Calculated properties

Within r2SCAN+rVV10, orthorhombic rubidium lithium lead oxide (RbLiPbO₃) in Cmcm is found to have a total magnetic moment of 0.00 μB per formula unit. ZrMn6GaSi5 in P-6m2 was studied in r2SCAN, where its total magnetic moment equals 0.00 μB per formula unit. tetragonal Sr₂MnO₂Cl₂ in I4/mmm was studied in sX-LDA (remark: other calculations of this phase find no net moment), where its total magnetic moment equals 5.00 μB per formula unit. MgCuBe in Cmcm was studied in r2SCAN, where its total magnetic moment equals 0.00 μB per formula unit. Within r2SCAN+rVV10, monoclinic MgGaAlTe₂Se₂ in C2 is found to have a total magnetic moment of 0.00 μB per formula unit. Within rVV10, tetragonal HfZrTi₂Cr₂Ru₂ in P4̄m2 (remark: another spin order may be lower) is found to have a total magnetic moment of 2.64 μB per formula unit. Within r2SCAN, orthorhombic intermetallic Ni₂Ga in Pnma is found to have a total magnetic moment of 0.00 μB per formula unit. Within r2SCAN0, trigonal Na₂ZrF₆ (sodium hexafluorozirconate(IV)) in P3̄1m is found to have a total magnetic moment of 0.00 μB per formula unit. orthorhombic platinum aluminum silicide (Pt₃AlSi₅) in Imm2 was studied in r2SCAN, where its total magnetic moment equals 0.00 μB per formula unit. Within PBE, orthorhombic strontium zinc antimonide (SrZnSb₂) in Pnma is found to have a total magnetic moment of 0.00 μB per formula unit. orthorhombic Ti₃Si₄Sb₂ in Cmcm was studied in PBE, where its total magnetic moment equals 0.00 μB per formula unit. rhombohedral calcium osmium bismuth oxide (Ca₂OsBiO₆) in R3̄ was studied in PBEsol (remark: another spin order may be lower), where its total magnetic moment equals 2.89 μB per formula unit. Within r2SCAN, orthorhombic calcium palladium platinum phosphide (Ca₄Pd₅PtP₆) in Immm is found to have a total magnetic moment of 0.00 μB per formula unit. Within r2SCAN, monoclinic iron nickel arsenide (FeNiAs) in Pm is found to have a total magnetic moment of 0.00 μB per formula unit. Within r2SCAN+rVV10, MoO3 in P31c is found to have a total magnetic moment of 0.00 μB per formula unit. rhombohedral Sr₅Te₂S₃ in R3̄m was studied in r2SCAN+rVV10, where its total magnetic moment equals 0.00 μB per formula unit. trigonal strontium copper sulfide (Sr₇Cu₄S₄) in P3̄m1 was studied in PBE, where its total magnetic moment equals 0.00 μB per formula unit. tetragonal Tl₃ICl₂ in P4/mmm was studied in r2SCAN+rVV10, where its total magnetic moment equals 0.00 μB per formula unit. Within r2SCAN, tetragonal Ru₆SiSb in P4/mmm (remark: doubtful: it relaxed to a cell whose proportions differ from the given one's by over 8%; another spin order may be lower) is found to have a total magnetic moment of 4.48 μB per formula unit. Within r2SCAN, trigonal Tl₄V₂O₇ (thallium pyrovanadate) in P3̄m1 is found to have a total magnetic moment of 0.00 μB per formula unit. Within r2SCAN, orthorhombic intermetallic TaAg₂Al₅ in Pmma is found to have a total magnetic moment of 0.00 μB per formula unit. Within r2SCAN, rhombohedral K₄Ca(CN₂)₃ in R3̄m is found to have a total magnetic moment of 0.00 μB per formula unit. Within r2SCAN+U+rVV10, Cs2WBr4Cl2 in C2/m is found to have a total magnetic moment of 0.00 μB per formula unit. Within r2SCAN, monoclinic ZrV₂O₇ (zirconium pyrovanadate) in P2₁/c is found to have a total magnetic moment of 0.00 μB per formula unit. Within LDA, tetragonal Ru₂Co₂Cu₂AlGa in P4mm (remark: another spin order may be lower) is found to have a total magnetic moment of 2.76 μB per formula unit. tetragonal LiBF₄ (lithium borofluoride) in I4₁/a was studied in r2SCAN, where its total magnetic moment equals 0.00 μB per formula unit. Within r2SCAN, orthorhombic samarium copper germanide (Sm₃Cu₄Ge₄) in Immm (remark: 4f moments left out) is found to have a total magnetic moment of 0.00 μB per formula unit. orthorhombic intermetallic CrPt₄Pd in Pmmm was studied in LDA (remark: other calculations of this phase find no net moment), where its total magnetic moment equals 1.12 μB per formula unit. Within HSE06, TiTaSbO6 in P-1 is found to have a total magnetic moment of 0.00 μB per formula unit. Within r2SCAN, orthorhombic lithium cobalt ruthenium oxide (LiCoRuO₄) in Imma is found to have a total magnetic moment of 1.00 μB per formula unit. orthorhombic intermetallic CrPd₆Ru₂ in Immm was studied in r2SCAN (remark: doubtful; another spin order may be lower), where its total magnetic moment equals 1.64 μB per formula unit. Within r2SCAN, monoclinic intermetallic Ru₂Co₂Ni₅ in C2/m (remark: another spin order may be lower) is found to have a total magnetic moment of 8.32 μB per formula unit.